{"formula": "Cd2SeS", "sg": "I-42d, no. 122", "xc": "BSE on r2SCAN", "X-ray linear dichroism (XLD) at the sulfur K edge [Mb]": 0.02, "redshift of the first sulfur K-edge peak from the conduction band onset by the Bethe-Salpeter equation [eV]": -2.1}